Computed values

YBi(AsO₄)₂ [I4̄m2, tetragonal], CB electrons
functional: r2SCAN+SOC
600 K Seebeck coefficient when doped to 1e+18 carriers per cubic centimeter: -625 μV K⁻¹
600 K Seebeck coefficient when doped to 1e+19 carriers per cubic centimeter: -427 μV K⁻¹
600 K Seebeck coefficient when doped to 1e+20 carriers per cubic centimeter: -234 μV K⁻¹
600 K Seebeck coefficient when doped to 1e+21 carriers per cubic centimeter: -78 μV K⁻¹

LiSnSb [P4/nmm, tetragonal]
functional: DFT-r2SCAN
remark: only rough, in a semimetal
median-to-maximum ratio of the plasma frequencies along the three principal axes: 1

half-Heusler TiIrAs [F4̄3m, cubic]
functional: DFT-r2SCAN
B/G: 2.65
longitudinal speed of sound: 5.22 km s⁻¹
transverse acoustic velocity: 2.62 km s⁻¹
Debye-averaged speed of sound: 2.94 km s⁻¹
Debye characteristic temperature: 339 K
amorphous limit of the lattice thermal conductivity: 0.88 W/m·K

Rb4LiMn3Br12 [Im-3m]
functional: r2SCAN+U+rVV10
m(Mn): 4.39 Bohr magnetons

Mg₂CdZnSe₄ [I4̄2m, tetragonal]
functional: DFT-r2SCAN
calculated bandgap energy: 2.24 eV

Rb2Mg3NpF12 [R-3m]
functional: DFT-r2SCAN
calculated minimum direct band gap: 1.45 eV

Hg₂P₂Se₆ [C2/c, monoclinic], nitrogen substituting for selenium (N_Se), 8f (0.13, 0.2, 0.61), growth conditions giving the lowest defect formation energy
functional: r2SCAN+rVV10 with HSE06 band edges
remark: further charges may be stable
formation energy with the Fermi level at midgap: 2.30 eV

BeP2 [P41212], electrons
functional: r2SCAN+SOC
600 K Seebeck coefficient when doped to 1e+18 carriers per cubic centimeter: -624 μV K⁻¹
600 K Seebeck coefficient when doped to 1e+19 carriers per cubic centimeter: -426 μV K⁻¹
600 K Seebeck coefficient when doped to 1e+20 carriers per cubic centimeter: -230 μV K⁻¹
600 K Seebeck coefficient when doped to 1e+21 carriers per cubic centimeter: -73 μV K⁻¹

MgPd₇Te₂ [I4/mmm, tetragonal]
functional: DFT-r2SCAN
imaginary part of the dielectric constant due to interband transitions at 0.5 eV: 38
imaginary part of the dielectric constant due to interband transitions at 0.75 eV: 37
imaginary part of the dielectric constant due to interband transitions at 1 eV: 49
imaginary part of the dielectric constant due to interband transitions at 1.25 eV: 44
imaginary part of the dielectric constant due to interband transitions at 1.5 eV: 34
imaginary part of the dielectric constant due to interband transitions at 2 eV: 23

Sc₂MoAl₃ [R3̄m, rhombohedral]
functional: DFT-r2SCAN
reflectivity at 450 nm: 53 %
reflectivity at 550 nm: 50 %
reflectivity at 633 nm: 51 %
reflectivity at 650 nm: 51 %

YTaC₂ [R3̄m, rhombohedral]
functional: DFT-PBEsol
wavenumber of the lowest-lying optical phonon at the Brillouin zone centre (negative if imaginary): 143.8 cm⁻¹
basal-plane ρe-ph at room temperature: 29.81 uOhm cm
phonon resistivity ρph parallel to c at room temperature: 22.95 uOhm cm
electron-phonon interaction constant lambda: 0.274
electronic mean free path ℓ at room temperature: 11.02 nm

AlCrO₃ [R3̄, rhombohedral], (011̄2)-oriented surface
functional: DFT-r2SCAN
surface ionization potential: 5.47 eV